Simulation summary

Formula; Symmetry; Method; Result
Ca2 Ge4 Mn1 Zn3; No. 115; r²SCAN; "field gradient Vzz (Ca) 0.78 ×10²¹ V/m²; field gradient's asymmetry (Ca) 0.81; quadrupole coupling size (Ca) 0.766 MHz; highest NQR line (Ca) 0.153 MHz; field gradient Vzz (Mn) -2.44 ×10²¹ V/m²; field gradient's asymmetry (Mn) 0.00"
C2H5F6N2Sb; P21/c; r2SCAN+rVV10; "field gradient Vzz (Sb) -0.88 ×10²¹ V/m²; field gradient's asymmetry (Sb) 0.83; quadrupole coupling size (Sb) 11.6 MHz; highest NQR line (Sb) 3.15 MHz"
P3 Rh3 Sr1; No. 12; r²SCAN; "field gradient Vzz (Sr) -2.38 ×10²¹ V/m²; field gradient's asymmetry (Sr) 0.19; quadrupole coupling size (Sr) 17.5 MHz; highest NQR line (Sr) 2.91 MHz"
Br1 Cl2 Cs1 Pb1; No. 127; r2SCAN+rVV10; "field gradient Vzz (Cs) 5.61 ×10²¹ V/m²; field gradient's asymmetry (Cs) 0.61; quadrupole coupling size (Cs) 0.466 MHz; highest NQR line (Cs) 0.096 MHz; field gradient Vzz (Pb) 0.48 ×10²¹ V/m²; field gradient's asymmetry (Pb) 0.00"
Bi1 Te1 Zr3; No. 11; r2SCAN+rVV10; "field gradient Vzz (Bi) 14.8 ×10²¹ V/m²; field gradient's asymmetry (Bi) 0.50; quadrupole coupling size (Bi) 152 MHz; highest NQR line (Bi) 24.7 MHz; field gradient Vzz (Te) 4.62 ×10²¹ V/m²; field gradient's asymmetry (Te) 0.41"
LiBH3; C2/m; r²SCAN; "field gradient Vzz (Li) -0.052 ×10²¹ V/m²; field gradient's asymmetry (Li) 0.18; quadrupole coupling size (Li) 0.051 MHz; highest NQR line (Li) 0.025 MHz; field gradient Vzz (B) -0.85 ×10²¹ V/m²; field gradient's asymmetry (B) 0.07"
Ba1 Ca1 Cu1 F6; No. 74; r2SCAN+U; "field gradient Vzz (Ba) -10.8 ×10²¹ V/m²; field gradient's asymmetry (Ba) 0.86; quadrupole coupling size (Ba) 61.5 MHz; highest NQR line (Ba) 34.4 MHz; field gradient Vzz (Ca) -3.43 ×10²¹ V/m²; field gradient's asymmetry (Ca) 0.94"
In2 La1 Pd1 Pt1; No. 129; r²SCAN; "field gradient Vzz (La) 5.68 ×10²¹ V/m²; field gradient's asymmetry (La) 0.00; quadrupole coupling size (La) 28.3 MHz; highest NQR line (La) 6.07 MHz; field gradient Vzz (Pd) 5.48 ×10²¹ V/m²; field gradient's asymmetry (Pd) 0.00"
C15H15F2NO3; No. 2; r2SCAN+rVV10; "field gradient Vzz (N) -7.45 ×10²¹ V/m²; field gradient's asymmetry (N) 0.13; quadrupole coupling size (N) 3.68 MHz; highest NQR line (N) 2.88 MHz"
B2 Fe1 Hf2; No. 127; r²SCAN; "field gradient Vzz (Hf) -12.5 ×10²¹ V/m²; field gradient's asymmetry (Hf) 0.63; quadrupole coupling size (Hf) 1020 MHz; highest NQR line (Hf) 210 MHz; field gradient Vzz (Fe) 0.50 ×10²¹ V/m²; field gradient's asymmetry (Fe) 0.21"
Ac2 In1 Li3 Pb4; No. 115; r²SCAN; "field gradient Vzz (Ac) -8.07 ×10²¹ V/m²; field gradient's asymmetry (Ac) 0.69; field gradient Vzz (In) -1.76 ×10²¹ V/m²; field gradient's asymmetry (In) 0.00; quadrupole coupling size (In) 32.8 MHz; highest NQR line (In) 5.47 MHz"
Ca1 Ga1 In3 Ir1; No. 51; r²SCAN; "field gradient Vzz (Ca) -2.23 ×10²¹ V/m²; field gradient's asymmetry (Ca) 0.91; quadrupole coupling size (Ca) 2.20 MHz; highest NQR line (Ca) 0.430 MHz; field gradient Vzz (Ga) 6.92 ×10²¹ V/m²; field gradient's asymmetry (Ga) 0.51"
Al1 Fr2 O12 Te3; No. 166; r²SCAN; "field gradient Vzz (Fr) 2.52 ×10²¹ V/m²; field gradient's asymmetry (Fr) 0.00; field gradient Vzz (Al) -0.46 ×10²¹ V/m²; field gradient's asymmetry (Al) 0.00; quadrupole coupling size (Al) 1.63 MHz; highest NQR line (Al) 0.489 MHz"
Ba3 Cu4 Ga2; No. 12; r²SCAN; "field gradient Vzz (Ga) 5.49 ×10²¹ V/m²; field gradient's asymmetry (Ga) 0.53; quadrupole coupling size (Ga) 22.7 MHz; highest NQR line (Ga) 11.9 MHz"
As2 Ge1 La4 Se1; No. 10; r2SCAN+rVV10; "field gradient Vzz (Ge) 1.73 ×10²¹ V/m²; field gradient's asymmetry (Ge) 0.87; quadrupole coupling size (Ge) 8.20 MHz; highest NQR line (Ge) 1.28 MHz; field gradient Vzz (Se) -2.09 ×10²¹ V/m²; field gradient's asymmetry (Se) 0.30"
Ca1 Ce1 F8 K2; No. 119; r²SCAN; "field gradient Vzz (F) 4.30 ×10²¹ V/m²; field gradient's asymmetry (F) 0.14"